DFT results

Formula; Symmetry; System; Functional; Result
ScTi2Rh3; P4/mmm, no. 123; -; r²SCAN; "11 component of the elastic stiffness tensor in Voigt notation 256 GPa; 12 component of the elastic stiffness tensor in Voigt notation 119 GPa; 13 component of the elastic stiffness tensor in Voigt notation 138 GPa; 33 component of the elastic stiffness tensor in Voigt notation 207 GPa; 44 component of the elastic stiffness tensor in Voigt notation 56.5 GPa; 66 component of the elastic stiffness tensor in Voigt notation 49.7 GPa"
V2AlAs3; C2, no. 5; -; r²SCAN+rVV10; "ρ_calc 5.30 g/cm³; formation energy with respect to competing phases 59 meV/atom; E_coh per atom 4.39 eV atom⁻¹; DOS at EF 0.16 per eV per atom"
LaPdZnGe2; I-4m2; -; r²SCAN; density of states at the Fermi level 0.24 per eV per atom
V2O5 (vanadium pentoxide); P4/n, no. 85; wavelength: 248, thickness: 2000, diameter: 80, bias: 5, gap: HSE06, bands: semilocal; HSE06, without spin-orbit coupling; computed photodiode band gap 2.56 eV
amorphous silicon lanthanum oxide (La/(Si+La) = 0.08); -; -; a learned potential; "volumetric mass density 2.497 g/cm³; atomic density 65.123 atoms/nm³; mean cation co-ordination number 4.153"
paradamite (Zn2(AsO4)(OH)); -; conduction electrons; HSE06 + spin-orbit coupling; "maximum power factor divided by relaxation time at 300 K 2.5 ×10¹⁰ W/(m K² s); maximum power factor divided by relaxation time at 600 K 7.0 ×10¹⁰ W/(m K² s); maximum power factor divided by relaxation time at 900 K 13 ×10¹⁰ W/(m K² s)"
Sr6In5Al; Cmmm; -; r²SCAN; "rigidity modulus 20.0 GPa; E 49.4 GPa; Poisson's coefficient ν 0.24; ρ_calc 4.73 g/cm³; incompressibility K 31.1 GPa; universal anisotropic index 2.1"
TaMo8; I4/mmm, no. 139; -; r²SCAN; computed Eg^SOC 0.00 eV